Q: What does DFT (PBEsol) give for orthorhombic Mg6Rh8ZnCd (space group No. 65)?
A: The unit cell volume (32 atoms) is 468.4 Å³ and the volume per atom is 14.64 Å³.

Q: What does B3LYP give for orthorhombic potassium sulfate?
A: The volume of the conventional unit cell is 456.7 Å³, the number of formula units Z is 4 and the volume per atom is 16.31 Å³.

Task: estimate the DFT (PBEsol) result for orthorhombic PbSn3Te4 (space group No. 65).
Answer: cell volume V (Z = 2) 506.9 Å³

Q: What does DFT (r2SCAN) give for rocksalt lithium bromide?
A: The cell volume V (8 atoms) is 164.6 Å³ and the volume per atom is 20.57 Å³.

Q: What does MACE-MPA-0 (machine-learned potential) give for orthorhombic barium germanate (space group No. 19)?
A: The unit-cell volume (20 atoms) is 355.8 Å³.

Task: estimate the PET-MAD-S 1.6 (machine-learned potential) result for B20 cobalt monosilicide.
Answer: unit cell volume (Z = 4) 83.93 Å³

Q: What does rVV10 give for cubic palladium ditelluride (space group No. 205)?
A: The conventional cell volume is 309.9 Å³ and the number of formula units Z is 4.

Q: What does PET-OMat-S (machine-learned potential) give for hexagonal InGaO3?
A: The unit cell volume (Z = 2) is 120.1 Å³.

Task: estimate the DFT (PBEsol) result for rhombohedral NbTaAl10 (space group No. 148).
Answer: unit cell volume (hexagonal axes) 577.0 Å³ and number of atoms in the cell 36

Task: estimate the HSE06+D3 result for trigonal MoTeSe (space group No. 164).
Answer: cell volume (Z = 2) 124.9 Å³ and volume per atom 20.82 Å³

Q: What does DFT (r2SCAN) give for rhombohedral ZrVC2 (space group No. 166)?
A: The conventional cell volume (hexagonal axes) is 130.9 Å³ and the number of atoms in the cell is 12.

Q: What does DFT (r2SCAN) give for rhombohedral Cu2Zn3F12 (space group No. 148)?
A: The unit cell volume (hexagonal axes, Z = 3) is 577.8 Å³ and the volume per atom is 11.33 Å³.

Task: estimate the PET-MAD-S 1.6 (machine-learned potential) result for orthorhombic InGaB2As4 (space group No. 38).
Answer: unit cell volume 306.4 Å³ and number of formula units Z 2

Q: What does PET-MAD-S 1.6 (machine-learned potential) give for orthorhombic Nb2WRuN3 (space group No. 44)?
A: The unit cell volume is 159.0 Å³ and the number of atoms in the cell is 14.

Task: estimate the DFT (r2SCAN) result for Al2CS (space group P-3m1).
Answer: cell volume V (Z = 2) 127.0 Å³ and volume per atom 15.88 Å³

Q: What does DFT (PBE) give for monoclinic Ta3Mo2VC6 (space group No. 6)?
A: The unit cell volume (12 atoms) is 127.7 Å³.

Task: estimate the DFT (PBEsol) result for trigonal AuNi2InSb (space group No. 156).
Answer: unit cell volume (Z = 1) 83.50 Å³ and volume per atom 16.70 Å³

Q: What does DFT (r2SCAN) give for monoclinic TlNbO4 (space group No. 15)?
A: The conventional cell volume (24 atoms) is 298.3 Å³ and the volume per atom is 12.43 Å³.

Task: estimate the hybrid DFT (HSE06) result for chalcostibite CuSbS2 (space group Pnma).
Answer: unit cell volume 336.7 Å³ and number of atoms in the cell 16

Task: estimate the DFT (r2SCAN) result for MnAl6Sn2 (space group P-62m).
Answer: unit cell volume (Z = 1) 166.0 Å³ and volume per atom 18.44 Å³

Task: estimate the r²SCAN+rVV10 result for trigonal P2TeO6F2 (space group No. 147).
Answer: unit-cell volume (Z = 1) 154.6 Å³ and volume per atom 14.05 Å³

Q: What does r²SCAN+rVV10 give for tetragonal LaNiGe (space group No. 109)?
A: The volume of the unit cell (12 atoms) is 250.5 Å³.

Q: What does DFT (PBEsol) give for triclinic Ti2TaMoC3 (space group No. 1)?
A: The conventional cell volume (Z = 1) is 80.85 Å³ and the volume per atom is 11.55 Å³.

Q: What does PBE+D3(BJ) give for trigonal W2Mo2Se7Te (space group No. 156)?
A: The unit cell volume is 243.8 Å³ and the number of formula units Z is 1.